Q: What does r2SCAN give for IrRuSc2 in Fm-3m, cubic?
A: The cell volume is 262.0 Å³, the number of atoms in the cell is 16 and the volume per atom is 16.38 Å³.

Q: What does r2SCAN+rVV10 give for TlF3 in I-4?
A: The cell volume is 382.1 Å³, the number of atoms in the cell is 32 and the volume per atom is 11.94 Å³.

Task: estimate the SevenNet-l3i5 (machine-learned potential) result for Al3Te2S in P-3m1, trigonal.
Answer: cell volume 130.8 Å³, number of formula units Z 1 and volume per atom 21.81 Å³

Task: estimate the PET-OMat-S (machine-learned potential) result for AgNiMg2 in P4/mmm, tetragonal.
Answer: cell volume 64.89 Å³, number of formula units Z 1 and volume per atom 16.22 Å³

Task: estimate the r2SCAN+D3(BJ) result for InRuSc in I4mm, tetragonal.
Answer: cell volume (6 atoms) 106.6 Å³

Task: estimate the r2SCAN result for Co2N in Pnnm, orthorhombic.
Answer: cell volume 54.96 Å³ and number of atoms in the cell 6

Task: estimate the PET-OMat-S (machine-learned potential) result for In3TlK2Br6 in C2, monoclinic.
Answer: cell volume (24 atoms) 909.6 Å³

Task: estimate the PET-OMat-S (machine-learned potential) result for Mg2BaTe3 in Immm, orthorhombic.
Answer: cell volume (Z = 2) 406.6 Å³ and volume per atom 33.88 Å³

Q: What does PBEsol give for CsRbK2Se6 in Cm?
A: The cell volume is 632.2 Å³ and the number of formula units Z is 2.

Q: What does r2SCAN give for Ta3Th2Si4 in P21/c, monoclinic?
A: The cell volume (Z = 2) is 341.1 Å³.

Task: estimate the PBEsol result for Ga5NiPdSr in Imm2, orthorhombic.
Answer: cell volume 282.5 Å³ and number of atoms in the cell 16

Task: estimate the r2SCAN result for Na2MnSO4F2 in C2221, orthorhombic.
Answer: cell volume (Z = 4) 480.4 Å³